Computed values

HSE06 hybrid DFT gives Zn₃Se₂Te in C222 a theoretical band gap Eg of 1.15 eV.